Simulation summary

formula, symmetry, method, wavelength of the dip in reflectivity [nm], reflectivity at the dip wavelength [%]
SrCoB, P4/nmm, r2SCAN+rVV10, 410, 26
Ba2NiRhZn6, R-3m, r2SCAN meta-GGA, 720, 42
Ti3NbPd2, P4/mmm, r2SCAN meta-GGA, 400, 47
Sc4MgIr2Cu, R-3m, r2SCAN meta-GGA, 470, 37
Sc5Rh4Sn, P4/mmm, r2SCAN meta-GGA, 390, 37
Ba2MgAu2, Ibam, r2SCAN meta-GGA, 740, 58
Sr2InSnN, P21/m, r2SCAN+rVV10, 710, 38
La3Zn2Si3, Cmcm, r2SCAN meta-GGA, 460, 43
ScRhPdSn, F-43m, r2SCAN meta-GGA, 580, 35
HfNiSb, F-43m, r2SCAN meta-GGA, 720, 27
PdAsSe4, P2/m, r2SCAN+rVV10, 470, 44
Ca2TaNbN4, P2/m, r2SCAN meta-GGA, 630, 17
Mg4RhGa, I4/mcm, r2SCAN meta-GGA, 410, 51
GaZrS, P4/nmm, r2SCAN meta-GGA, 470, 35
HoPt, Pnma, r2SCAN meta-GGA, 540, 42
Sc4CoRhCu2, R-3m, r2SCAN meta-GGA, 390, 35
LaCoB, P4/nmm, r2SCAN+rVV10, 420, 37
Ca2ZnAl, P4/mmm, r2SCAN meta-GGA, 610, 51
SrCu4Zn4, I4/m, r2SCAN meta-GGA, 400, 42
MgPtCuZn, F-43m, r2SCAN meta-GGA, 420, 39
NbV6Mo5, Cmmm, r2SCAN meta-GGA, 420, 55
CaLa3Rh2Si6, P6/mmm, r2SCAN meta-GGA, 420, 42
YCu5Al7, Imm2, r2SCAN meta-GGA, 720, 59
Na2Sr6Rh, Fm-3m, r2SCAN meta-GGA, 390, 37
BaSr2Mg2Ga2, R-3m, r2SCAN meta-GGA, 460, 47
Y2NiGa10, I4/mmm, r2SCAN meta-GGA, 410, 60
ScRh2Zn, P4/mmm, r2SCAN meta-GGA, 400, 39
Ti2Co, Cmcm, r2SCAN meta-GGA, 520, 53
Sr4Zn2AlSi5, P-6m2, r2SCAN meta-GGA, 580, 33
Tb5Mg24, I-43m, r2SCAN meta-GGA, 510, 66
Zr2Ru5GeSi2, P4/mbm, r2SCAN meta-GGA, 540, 46
Ru2Rh9Pt, P4/mmm, r2SCAN meta-GGA, 390, 75